Computed values

C1 O1 Y4 in P2/m was studied in r2SCAN+rVV10, where its volume equals 21.4 Å³/atom.

CrO(PO4) in P4/n was studied in r2SCAN+U+rVV10, where its shear modulus equals 47 GPa and its Young's modulus equals 110 GPa.